[SevenNet-l3i5 (machine-learned potential)] tetragonal BiPt8Sc2 (P4/mmm): unit-cell volume (Z = 1) = 196.0 Å³